DFT results

Formula  Theory  Highest polar longitudinal frequency [cm-1]
β-zinc metaphosphate  r²SCAN  1343